Simulation summary

Compound; Space group; Method; Electronic specific heat coefficient [mJ/(mol K²)]
AlCr₃; Pm3̄n; PBEsol+DMFT; 8.528
delta-Al₃Ni₂; -; PBEsol+DMFT; 3.515